DFT results

| crystal | symmetry | method | rms displacement at 298 K (Te, c) [Å] | rms displacement at 298 K (Te, perpendicular to c) [Å] |
|---|---|---|---|---|
| Cu2MnSiTe4 | I-42m | r²SCAN+rVV10 | 0.108 | 0.109 |